DFT results

Cd2P2Se6 (cadmium phosphorus triselenide) (R-3)
functional: rev-vdW-DF2
formation enthalpy: -0.3 eV per atom